DFT results

Compound & Symmetry & Functional & Calculated least direct gap [eV] \\
\hline
monoclinic Co$_{3}$Mn$_{4}$O$_{14}$ & #9 & r2SCAN+U & 1.71 \\
cubic Cs$_{2}$ZnMnCl$_{6}$ & #225 & hybrid DFT (HSE06) & 3.41 \\